First-principles data

| Crystal | Space group | System | Functional | Mean electron mass [m_e] |
|---|---|---|---|---|
| monoclinic C8H10P2 | P21/c | under an applied pressure of 2 GPa | rVV10 | 1.57 |